DFT results

Na3As-type trisodium antimonide
functional: LDA
cell volume: 217.6 Å³
number of formula units Z: 2

Ca2OsO6 in P-3
functional: MACE-MPA-0 (machine-learned potential)
cell volume: 110.0 Å³
number of atoms in the cell: 9

Ga3Mn2 in #83
functional: r2SCAN
cell volume (Z = 2): 144.2 Å³
volume per atom: 14.42 Å³

PtPdNa4H4 in #65
functional: r²SCAN+SOC
cell volume (Z = 2): 282.0 Å³

Fe2RuTi3Ge3 in #46
functional: PBE
cell volume (36 atoms): 507.6 Å³
volume per atom: 14.10 Å³

OsTcWSc in #129
functional: r2SCAN
cell volume (8 atoms): 126.6 Å³

BiY2SrSe6 in #10
functional: r2SCAN
cell volume: 619.8 Å³
number of atoms in the cell: 20
volume per atom: 30.99 Å³

Zn2Cu9 in #12
functional: MACE-MPA-0 (machine-learned potential)
cell volume: 271.6 Å³
number of atoms in the cell: 22

TaCsTeO6 in #91
functional: r2SCAN
cell volume (Z = 4): 551.2 Å³
volume per atom: 15.31 Å³

CoAc4Cl5 in #71
functional: SevenNet-l3i5 (machine-learned potential)
cell volume: 618.4 Å³
number of formula units Z: 2

Al2BaC2 in #164
functional: r2SCAN
cell volume (Z = 1): 76.40 Å³
volume per atom: 15.28 Å³

Pt4Nb in #87
functional: PBEsol
cell volume: 153.3 Å³
number of atoms in the cell: 10

Al2YCsSb2Te2 in #164
functional: r²SCAN+rVV10
cell volume (8 atoms): 273.4 Å³

Pb2Cd2S3Te in #160
functional: PBEsol
cell volume (hexagonal axes): 762.1 Å³
number of atoms in the cell: 24
volume per atom: 31.75 Å³

BiRh2Sb in #11
functional: r²SCAN+rVV10
cell volume: 155.0 Å³
number of atoms in the cell: 8
volume per atom: 19.37 Å³

AlGa2N2Sb in #156
functional: PBEsol
cell volume: 96.36 Å³
number of atoms in the cell: 6

ZrPdSn in F-43m
functional: r2SCAN
cell volume (12 atoms): 257.4 Å³

CaPbTe2 in R-3m
functional: r²SCAN+rVV10
cell volume (hexagonal axes, Z = 3): 400.2 Å³
volume per atom: 33.35 Å³

sodium metaniobate in #161
functional: r2SCAN
cell volume (hexagonal axes, Z = 6): 359.1 Å³

Pd17YSr6 in #160
functional: r2SCAN
cell volume (hexagonal axes): 1410 Å³
number of atoms in the cell: 72

Rh3Ru5 in P2/m
functional: r2SCAN
cell volume (8 atoms): 109.1 Å³
volume per atom: 13.64 Å³

cadmium tin nitride in #160
functional: PET-OMAD-S (machine-learned potential)
cell volume (hexagonal axes): 188.4 Å³
number of formula units Z: 3

LuYH2O2S2 in #6
functional: SevenNet-l3i5 (machine-learned potential)
cell volume: 122.1 Å³
number of formula units Z: 1

AlInMg5 in #123
functional: SevenNet-0 (machine-learned potential)
cell volume (Z = 1): 166.6 Å³